Calculated properties

DFT-PBEsol predicts that Ga2Te3 (gallium sesquitelluride) (space group I41md) has a unit cell volume of 688.8 Å³ and a number of atoms in the cell of 20.
DFT-PBEsol gives Cu2Sb-type manganese aluminum germanide (space group P4/nmm) a cell volume V of 86.88 Å³ and a number of atoms in the cell of 6.
DFT-r2SCAN predicts that Ba1 Sb1 Tc3 Zr4 (space group Cmmm) has a unit cell volume (36 atoms) of 879.8 Å³.
r2SCAN+U gives Ca3 Cu4 O12 Ra2 Tl2 (space group I4/mmm) a unit-cell volume (Z = 2) of 648.6 Å³.